First-principles data

compound; symmetry; method; result
ZnPd5; P4/mmm, tetragonal; PET-OMAD-S (machine-learned potential); "volume of the unit cell 85.52 Å³; number of formula units Z 1"
Ni8CoFe3; P2/m, monoclinic; MACE-MPA-0 (machine-learned potential); "unit cell volume 134.2 Å³; number of atoms in the cell 12"
Ir3Ru3MoTi; P4mm, tetragonal; DFT-LDA; "conventional cell volume 110.3 Å³; number of atoms in the cell 8; volume per atom 13.79 Å³"
Al13Zr5Ge2; I4/m, tetragonal; DFT (r2SCAN); "unit cell volume 690.0 Å³; number of formula units Z 2"